Calculated properties

Formula  Symmetry  Method  Result
Zr3TaRu4  R-3m  r2SCAN  unscreened plasma energy of the conduction electrons 4.68 eV; smallest principal value of unscreened ħω_p 4.50 eV; lowest bulk plasmon energy 12.52 eV; total solar absorptance of an opaque surface 44 %; T_vis of a 10 nm film 20 %; hyperbolic bandwidth 0.00 eV
orthorhombic Sc3Cu  Pnma  r2SCAN  unscreened plasma energy of the conduction electrons 1.28 eV; smallest principal value of unscreened ħω_p 1.13 eV; lowest bulk plasmon energy 12.91 eV; −ε1/ε2 at 633 nm 0.11; total solar absorptance of an opaque surface 45 %; T_vis of a 10 nm film 26 %
orthorhombic CaY4S6  Cmcm  r2SCAN  unscreened plasma energy of the conduction electrons 2.88 eV; smallest principal value of unscreened ħω_p 0.62 eV; lowest bulk plasmon energy 1.75 eV; spectral width of the transmission window above the plasmon 1.37 eV; −ε1/ε2 at 633 nm 0.14; total solar absorptance of an opaque surface 61 %
monoclinic In7Sn2Bi3  P2/m  r2SCAN+rVV10  unscreened plasma energy of the conduction electrons 6.02 eV; smallest principal value of unscreened ħω_p 5.55 eV; lowest bulk plasmon energy 11.90 eV; −ε1/ε2 at 633 nm 1.2; total solar absorptance of an opaque surface 17 %; T_vis of a 10 nm film 11 %
tetragonal ScPd5Zn2  I4/mmm  r2SCAN  unscreened plasma energy of the conduction electrons 3.79 eV; smallest principal value of unscreened ħω_p 3.50 eV; total solar absorptance of an opaque surface 42 %; T_vis of a 10 nm film 19 %; hyperbolic bandwidth 0.00 eV; average interband ε₂ between 800 and 2500 nm 37
VFeRuSi  F-43m  r2SCAN  unscreened plasma energy of the conduction electrons 2.75 eV; lowest bulk plasmon energy 21.06 eV; total solar absorptance of an opaque surface 44 %; T_vis of a 10 nm film 15 %; average interband ε₂ between 800 and 2500 nm 31
monoclinic niobium triselenide  P21/m  r2SCAN+rVV10  unscreened plasma energy of the conduction electrons 4.69 eV; smallest principal value of unscreened ħω_p 1.57 eV; lowest bulk plasmon energy 20.98 eV; total solar absorptance of an opaque surface 56 %; hyperbolic bandwidth 0.76 eV
orthorhombic ordered ScIn0.5Al0.5  Cmmm  r2SCAN  unscreened plasma energy of the conduction electrons 3.83 eV; smallest principal value of unscreened ħω_p 3.75 eV; lowest bulk plasmon energy 13.57 eV; total solar absorptance of an opaque surface 47 %; T_vis of a 10 nm film 27 %; hyperbolic bandwidth 0.00 eV